Simulation summary

When FeFr2Se2 in Ibam, orthorhombic is calculated with r2SCAN+rVV10, the absolute value of the spin moment μ_S at the Fe site (SOC included) is 3.37 μB and the net μ_spin (SOC) is 3.99 μB per formula unit.
We ran r2SCAN+rVV10 on Ti2CrTe6 in C2/m, monoclinic and found that its absolute value of the spin moment μ_S at the Cr site (SOC included) is 3.00 μB.